DFT results

| compound | symmetry | system | functional | remark | result |
|---|---|---|---|---|---|
| As2 La1 Li3 | P-3m1, no. 164 | elements: metals | r2SCAN | - | formation energy E_f of the most favorable swap defect between two different elements 2.47 eV |
| P21212 As2SO6(001) on Ibam SiS2(100) | - | - | r2SCAN+rVV10 | - | ideal work of separation (W_sep) 0.112 J/m^2; minimum distance across the interface d_min 3.08 angstrom; interface dipole potential step ΔV 0.0522 eV |
| Ru1 Se1 Te1 | P213, no. 198 | - | r2SCAN | - | average volume per atom 20 Å3/atom |
| Fe8 Nb3 W1 | P3m1, no. 156 | - | r2SCAN | - | Fermi-level DOS projected onto Nb 4d orbitals (per eV per Nb atom) 1.20; Fermi-level DOS projected onto W 5d orbitals (per eV per W atom) 0.76; Fermi-level DOS projected onto Fe 3d orbitals (per eV per Fe atom) 0.53 |
| Ca1 O6 Sr5 | C2/m, no. 12 | - | r2SCAN | - | G-modulus 62 GPa; elastic modulus 153 GPa |
| Co5 Hf6 Mn1 | Cmmm, no. 65 | - | r2SCAN | - | net magnetization 0.4 Bohr magnetons per atom |
| Rh3 Si1 V12 | Pmmm, no. 47 | - | r2SCAN | - | spectral width of the indefinite-permittivity range 0.00 eV; absorptive part ε2 of the interband dielectric function averaged from 800 to 2500 nm 74 |
| Cd5 Mg1 S4 Se2 | Pmm2, no. 25 | - | PBEsol | - | compression modulus 57 GPa |
| Ni1 Ru5 V4 | P4/mmm, no. 123 | - | r2SCAN | - | absorptive part ε2 of the interband dielectric function averaged from 800 to 2500 nm 61 |
| F8 Li2 Mn3 | P-1, no. 2 | - | HSE06 | - | computed smallest direct gap 5.35 eV |
| Pt3 Si5 Zn1 | C2/c, no. 15 | - | r2SCAN | - | mean Bader atomic volume of platinum 23.1 Å3; mean Bader atomic volume of zinc 11.8 Å3; mean Bader atomic volume of silicon 12.5 Å3 |
| BaAsSe3 | P21/c | at 300 K | r2SCAN+rVV10 | - | percentage ratio of third-order to harmonic forces under classical thermal sampling 19; 4ph percentage of the scattering rate of heat-carrying modes 10; coherences' conductivity κC as a percentage of total lattice thermal conductivity 14 |
| Cd5 Pb2 S6 Se1 | R3m, no. 160 | - | PBEsol | doubtful | electron band mass 0.95 m_0 |
| alpha-Al2O3 | - | Ga_Al–Cu_i | PBE0 | the host may rearrange around Ga_Al–Cu_i(-1) | E(−/+) - E_VBM 6.81 eV |
| NbB2 on CdZnTe2(001) | - | - | r2SCAN with HSE06 band edges | this method failed a lab check: a barrier's change between two contacts on one III–V crystal; this method failed a lab check: a barrier's change between two nitrides or other such compounds on Si or Ge | n-type Schottky barrier height 0.76 eV; p-type Schottky barrier height 0.72 eV |
| Cu4 S16 Zr7 | R3m, no. 160 | substitutional vanadium impurity at the zirconium site, site multiplicity 9, Wyckoff letter b, coordinates 0.16, 0.84, 0.39 | HSE06 | - | E(−/0) - E_VBM 0.36 eV; E_CBM - E(−/0) 0.73 eV |
| γ-B | - | calculated at 600 K | r2SCAN | - | median mean free path of heat-carrying phonons 46 nm; v_median of heat-carrying phonons 8.9 km s⁻¹; median relaxation time of heat-carrying phonons 4.3 ps |
| Cs2 O2 Re1 S2 | C2/c, no. 15 | - | r2SCAN+rVV10 shifted to the HSE06 gap | - | long-wavelength index of refraction 2.07; ε∞ 4.27; refractive index n (λ = 589 nm) 1.47; birefringence Δn at long wavelengths 0.254; birefringence at 589 nm 0.734; photon energy hν at the 1 per micron onset of direct absorption 1.79 eV |
| Ag3Al | Imm2 | - | r2SCAN | - | E_form 0.0 eV per atom |
| C28H20Cl2F10P2Pt | P-1, no. 2 | - | r2SCAN+rVV10 | - | energy above hull (E_hull) 263 meV/atom; E_coh per atom 4.97 eV per atom; density 2.13 g cm⁻³; formation enthalpy with spin-orbit coupling -0.407 eV per atom |
| Ba2 O8 Pt3 | C2/m, no. 12 | (100)-oriented surface, Ba-terminated, with 3 O beneath, from the bulk band edges | HSE06 | The ionisation energy lies outside the usual range, so it may be wrong | E_vac − E_VBM 2.5 eV |
| Ga1 La1 Mg1 | Pnma, no. 62 | - | r2SCAN | - | E_form -0.5 eV per atom |
| Mo1 Ni1 O4 | Cmcm, no. 63 | - | r2SCAN+U | - | energy above hull (E_hull) 11 meV/atom; density 4.77 g cm⁻³ |
| Li2 O4 Pb1 Ti1 | Pmn21, no. 31 | - | r2SCAN | - | principal EFG component Vzz at the Li site 0.173 ×10²¹ V/m²; asymmetry parameter η of the Li EFG tensor 0.23; absolute value of eQV_zz/h at the lithium nucleus 0.168 MHz; position of the highest-frequency peak in the lithium NQR spectrum 0.085 MHz; principal EFG component Vzz at the Pb site 20.1 ×10²¹ V/m²; asymmetry parameter η of the Pb EFG tensor 0.98 |
| Ca1 O6 Sn1 W1 | P-31c, no. 163 | - | r2SCAN | - | Ca RMS displacement per axis at 0 K 0.050 angstrom; Sn RMS displacement per axis at 0 K 0.034 angstrom; W RMS displacement per axis at 0 K 0.030 angstrom; O RMS displacement per axis at 0 K 0.056 angstrom |
| Cs2 H6 O6 Si1 | R-3, no. 148 | - | r2SCAN | - | DOS effective mass md* of the conduction band 0.46 m_0; conduction-band effective DOS at room temperature 7.8e+18 cm⁻³; energy separation to the next conduction band 1.90 eV; effective mass of a hole (m*h) 16 m_0; hole DOS mass mdh 28 m_0; valence band effective density of states Nv at room temperature 3.8e+21 cm⁻³ |
| Fe2AlB2 | Cmmm | - | r2SCAN | - | ∂Pa/∂T at constant strain at room temperature 4.8 MPa/K; ∂Pb/∂T at constant strain at room temperature 4.6 MPa/K; c-axis thermal pressure coefficient at room temperature 4.9 MPa/K |
| SrV3O7 | Pnma | - | r2SCAN+U | - | Pugh's ductility index (B/G) 1.39; longitudinal sound velocity vL 4.58 km s⁻¹; transverse sound velocity 2.78 km s⁻¹; Debye sound velocity vD 3.07 km s⁻¹; Debye characteristic temperature 382 K; amorphous limit of the lattice thermal conductivity 0.98 W/(m K) |
| Cu5 Ga2 Zn1 | I4/mmm, no. 139 | - | r2SCAN | - | ρλ along the worst axis 8.84 ×10⁻¹⁶ Ω m² |
| ZnMnIn4S8 | Cm | at 600 K | r2SCAN+rVV10 | - | κL,a 0.85 W/(m K); lattice thermal conductivity along [010] 3.1 W/(m K); lattice part of the thermal conductivity along c 3.0 W/(m K) |
| ordered Pt5Si0.5Ge0.5 | P-1, no. 2 | - | PET-OMAD-S (machine-learned potential) | doubtful: it relaxed to a cell whose proportions differ from the given one's by over 8% | GH 55.41 GPa; Young's modulus (Voigt–Reuss–Hill average) 154.2 GPa; highest Γ-point phonon frequency of the simulation cell 348.2 cm^-1; ΔE_mix vs. C2/m Pt5Ge and C2/m Pt5Si 1.911 meV/atom; polycrystalline Poisson's ratio ν (Hill average) 0.392; longitudinal sound velocity vl (polycrystalline) 4.042 km s⁻¹ |
| Bi2Si2O7 | C2/m | (110) surface, 5.6 Å film | SG4 | - | E_vac − E_VBM 6.1 eV |